Compound, Symmetry, Case, Functional, Remark, Result, measured
Y2MnCoSi2C, Cm, -, DFT-r2SCAN, -, modulus of rigidity 80.4 GPa; E 195 GPa; Poisson coefficient 0.21; calculated density 5.44 g/cm³; hydrostatic bulk modulus 113 GPa; universal anisotropy 0.41, -
TaNb2In, P4/mmm, -, DFT-r2SCAN, -, Ta 5d PDOS at E_F (states/eV/Ta atom) 0.40; Nb 4d PDOS at E_F (states/eV/Nb atom) 0.66; In 5s PDOS at E_F (states/eV/In atom) 0.007; In 5p PDOS at E_F (states/eV/In atom) 0.11, -
YMn4Al7Te16, P-4, -, DFT-HSE06, -, calculated band gap E_g 1.93 eV, -
C18H9F4N3O4, P-1, -, r2SCAN+rVV10, -, distance to the convex hull 429 meV/atom; cohesive energy 5.24 eV atom⁻¹; calculated density 1.69 g/cm³, -
4H-SiC, P63mc, -, evGW0, -, calculated band gap E_g 3.54 eV, "band gap 3.28 eV (4H, 300 K)"
YTi4Co5, P4/mmm, -, DFT-r2SCAN, -, bare intraband plasma frequency ħω_p 3.65 eV; lowest unscreened intraband plasma energy over electric-field directions 2.80 eV; lowest volume plasmon energy E_p 14.97 eV; solar absorptance α_s (opaque) 48 %; daylight transmittance of a 10 nm film 20 %; width of the hyperbolic region 0.00 eV, -
Ba2YInSe5, Cmc21, -, r2SCAN+rVV10 and r2SCAN, -, α_e 1.12; electron polaron binding energy E_p 25 meV; electron-polaron mass m_pol 0.30 m₀; valence-band Fröhlich constant 2.06; binding energy E_pol of a hole polaron 47 meV; h⁺ polaron eff. mass 1.3 m₀, -
Mn2Pd8Al, C2/m, -, DFT-r2SCAN, -, single-crystal elastic constant C44 80.2 GPa; single-crystal elastic constant C55 35.0 GPa; single-crystal elastic constant C66 77.8 GPa; single-crystal elastic constant C15 -23.8 GPa; single-crystal elastic constant C25 -1.2 GPa; single-crystal elastic constant C35 20.8 GPa, -
ScAsS, P4/nmm, "neutral sulfur antisite on the arsenic site, supercell size: 48 atoms, reference: pure elements", SevenNet-0 (machine-learned potential), -, defect formation energy -0.31 eV, -
Y2PtGa, P4/mmm, -, DFT-r2SCAN, -, heat of formation -0.95 eV atom⁻¹, -
VGaF3, Pm-3m, (001) in-plane biaxial strain of +2%, DFT (LDA), -, net spin moment 0.00 μ_B/atom, -
InTiSe2, R-3m, -, DFT-r2SCAN, -, bare intraband plasma frequency ħω_p 4.18 eV; lowest unscreened intraband plasma energy over electric-field directions 2.15 eV; lowest volume plasmon energy E_p 7.07 eV; plasmonic FOM (−Re ε/Im ε) at 633 nm 0.23; solar absorptance α_s (opaque) 46 %, -
AgSn, R-3m, -, DFT-PBEsol, -, calculated band gap E_g 0.00 eV, -
Cs3BiCl6, C2/c, -, r2SCAN+rVV10, -, hole mass parallel to the c-axis 1.9 m₀, -
HfZr5Si4, P4/m, -, DFT-r2SCAN, -, modulus of rigidity 97.3 GPa; E 237 GPa; Poisson coefficient 0.22; calculated density 6.67 g/cm³; hydrostatic bulk modulus 139 GPa; universal anisotropy 0.29, -
orthorhombic TiB(101) deposited on trigonal HfS2(0001), -, -, r2SCAN+rVV10, this method failed a lab check: work of separation, interfacial work of separation 2.35 J m⁻², -
Ni3Sn4 on Ge(111), -, -, r2SCAN with HSE06 band edges, this method failed its lab check, Schottky barrier height for electrons 0.71 eV; Schottky barrier height for holes -0.06 eV, -
Ni3ZnSi5, C2/c, -, DFT-r2SCAN, -, Drude plasma frequency 5.29 eV; RMS Fermi velocity 7.94 ×10⁵ m/s; ρ_0λ product 15.7 ×10⁻¹⁶ Ω m²; min. plasma freq. 4.72 eV; largest intraband plasma frequency 5.85 eV; product of resistivity and electron mean free path along the most favourable axis 13.4 ×10⁻¹⁶ Ω m², -
AgSnVO5, C2/c, -, DFT-r2SCAN, -, calculated density 5.50 g/cm³, -
K3Ho(PO4)2, P21/m, -, DFT-r2SCAN, -, effective mass of holes at 4° to the a-axis 7.5 m₀; hole mass along the b-axis 9.9 m₀; m* of holes at 4° from the normal to (001) 15 m₀, -
Pnma CaZrO3(010) on Fm-3m Au(100), -, -, r2SCAN+rVV10, it rests on a soft mode; this method missed its lab check, zero-frequency relative permittivity of the film in the normal direction 47.0, -
HfNi6Ge, P-6m2, -, DFT-HSE06, -, heat of formation -0.26 eV atom⁻¹, -
V(110) on HfO2(101) (tetragonal zirconia structure), -, -, r2SCAN+rVV10 with HSE06 band edges, -, Schottky barrier height for electrons 1.99 eV, -
BaCaZnP2, Cmc21, "calcium antisite on the barium site, under the most favorable growth conditions for the defect", r2SCAN+rVV10 with HSE06 band edges, -, formation energy E_f of the defect with charge +2 for a Fermi level at the top of the valence band 0.97 eV; formation energy E_f of the defect with charge 0 for a Fermi level at the top of the valence band 0.16 eV, -